When Er2Ba3P4S16 (Pbcn) is calculated with HSE06+D3, the cell volume V (Z = 4) is 2354 Å³.
When HfSiS4 (I4_1/amd) is calculated with GGA-PBEsol, the cell volume V is 489.2 Å³ and the number of atoms in the cell is 24.
When AgPtMn (I4mm) is calculated with MACE-MPA-0 (machine-learned potential), the cell volume V (Z = 2) is 98.10 Å³ and the volume per atom is 16.35 Å³.
We ran PBEsol+SOC on ZnBa2Ge (Fm-3m) and found that its cell volume V (Z = 4) is 499.3 Å³ and its volume per atom is 31.21 Å³.
We ran r2SCANh on ThCaH6 (P4/mmm) and found that its cell volume V (8 atoms) is 76.88 Å³.
When NiHgKCl6 (C2) is calculated with r2SCAN+U+rVV10, the cell volume V is 485.8 Å³, the number of formula units Z is 2 and the volume per atom is 26.99 Å³.
When AlGa2As3 (I-4m2) is calculated with GGA-PBEsol, the cell volume V is 273.3 Å³ and the number of atoms in the cell is 12.
When CdHg3Te4 (Amm2) is calculated with revPBE0, the cell volume V is 573.7 Å³ and the number of formula units Z is 2.
When TaInCa2O6 (P2_1/c) is calculated with GGA-PBEsol, the cell volume V (Z = 2) is 247.6 Å³.
We ran r2SCAN+D4+SOC on ZnMg5S2Se2Te2 (P1) and found that its cell volume V is 315.2 Å³ and its number of formula units Z is 1.
When Al3NP2 (Imm2) is calculated with r²SCAN, the cell volume V (Z = 2) is 197.5 Å³.
When cubic perovskite cesium calcium bromide (Pm-3m) is calculated with GGA-PBE, the cell volume V is 192.4 Å³ and the number of formula units Z is 1.
When Ta2N (P-31m) is calculated with GGA-PBEsol, the cell volume V is 118.1 Å³, the number of formula units Z is 3 and the volume per atom is 13.12 Å³.
When Sr2Pt3Zn (R-3m) is calculated with r²SCAN, the cell volume V (hexagonal axes) is 357.2 Å³ and the number of atoms in the cell is 18.
We ran r2SCAN+rVV10 on NbCu2 (P6/mmm) and found that its cell volume V (3 atoms) is 40.79 Å³.
We ran r2SCAN+U on NiCr2O7 (nickel dichromate) (Pnma) and found that its cell volume V is 648.8 Å³ and its number of formula units Z is 4.
When YAl2 (yttrium dialuminide) (Fd-3m) is calculated with MACE-MPA-0 (machine-learned potential), the cell volume V is 488.9 Å³ and the number of atoms in the cell is 24.
We ran GGA-PBE on HfCaO2F2 (R3m) and found that its cell volume V (hexagonal axes, 18 atoms) is 226.0 Å³.
When B11C12N9 (P-6m2) is calculated with r²SCAN, the cell volume V is 608.0 Å³, the number of atoms in the cell is 64 and the volume per atom is 9.500 Å³.
When β-Nb2N (P-31m) is calculated with GGA-PBEsol, the cell volume V is 118.1 Å³ and the number of atoms in the cell is 9.
We ran WC on Ca4CdPb2 (R-3m) and found that its cell volume V (hexagonal axes) is 655.6 Å³ and its number of formula units Z is 3.
When RbAg2NbS4 (C2) is calculated with r²SCAN, the cell volume V is 915.8 Å³, the number of formula units Z is 4 and the volume per atom is 28.62 Å³.
We ran rVV10 on Cu3Ba4Ge20 (Pm-3n) and found that its cell volume V (Z = 2) is 1295 Å³.
When Sc2RuCu2 (I4/mmm) is calculated with GGA-PBEsol, the cell volume V (Z = 2) is 151.6 Å³.
We ran GGA-PBEsol on HfMoSn2S8 (C2/m) and found that its cell volume V (Z = 2) is 536.0 Å³.
When Zn2Ni3Mn (P-3m1) is calculated with MACE-MPA-0 (machine-learned potential), the cell volume V (Z = 2) is 146.0 Å³.
We ran r2SCAN+rVV10 on PdKSb2 (R3m) and found that its cell volume V (hexagonal axes, 12 atoms) is 343.3 Å³.
When Pt2Ni12Si7 (P-6) is calculated with GGA-PBEsol, the cell volume V is 235.0 Å³, the number of atoms in the cell is 21 and the volume per atom is 11.19 Å³.
We ran PET-OMat-S (machine-learned potential) on Pd4PtRuSi6 (I-42m) and found that its cell volume V (Z = 2) is 386.3 Å³.
When CuLaAl (P4/nmm) is calculated with GGA-PBEsol, the cell volume V (6 atoms) is 122.0 Å³ and the volume per atom is 20.34 Å³.
We ran r2SCAN+rVV10 on PrBi2O4Br (P4/mmm) and found that its cell volume V is 144.1 Å³ and its number of formula units Z is 1.
When Sm3Cu4Ge4 (Immm) is calculated with r²SCAN, the cell volume V is 400.6 Å³, the number of atoms in the cell is 22 and the volume per atom is 18.21 Å³.